Calculated properties

[HSE06] InSnSb (F-43m): unit cell volume = 387.7 Å³, number of atoms in the cell = 12
[rVV10] C42H24N16Se2 (P-1): unit cell volume (Z = 1) = 954.5 Å³, volume per atom = 11.36 Å³
[r²SCAN] NiCr11S16 (C2/m): unit cell volume = 930.7 Å³, number of formula units Z = 2, volume per atom = 16.62 Å³
[GGA-PBEsol] LiDyPd4 (F-43m): unit cell volume (Z = 4) = 412.3 Å³
[r²SCAN] CrPd6Te2 (I4mm): unit cell volume = 330.3 Å³, number of atoms in the cell = 18
[r²SCAN] LiCrV2S4 (P3m1): unit cell volume = 126.2 Å³, number of atoms in the cell = 8
[r²SCAN+rVV10] Ag3RuCl8 (C222): unit cell volume (Z = 2) = 574.8 Å³
[HISS] IrAuSn4 (P4/mmm): unit cell volume = 135.7 Å³, number of formula units Z = 1